First-principles data

| Crystal | Space group | System | Method | Lowest optical phonon at the zone centre (negative if imaginary) [cm⁻¹] |
|---|---|---|---|---|
| Ga2AsSb | No. 156 | - | PET-OMAD-S (machine-learned potential) | 34.63 |
| CaCuMgSi2 | I-4m2 | on the lattice of CaAgMgSi2 | HSE06 | 102.7 |